FeMoV2 [P4/mmm, No. 123] by DFT-r2SCAN -> wavelength of the reflectance dip 420 nm, dip reflectance 57 %
CdTe, Cl–vacancy defect pair (Cl_Te–v_Te) by DFT-HSE06 (remark: the host may rearrange around Cl_Te–v_Te(-1)) -> metastable (0/-1) thermodynamic transition level above the valence band edge 1.26 eV, metastable (0/-1) thermodynamic transition level below the conduction band edge 0.25 eV